Task: estimate the r²SCAN result for the (111) surface of Mn2CuAl (Fm-3m).
Answer: specific surface energy 1.91 J m-2

Task: estimate the EAM (force field) result for the monoclinic Mo<sub>3</sub>Ta (100) surface (No. 12) (t<sub>film</sub> = 7.9 Å) (remark: doubtful).
Answer: specific surface energy 2.52 J m-2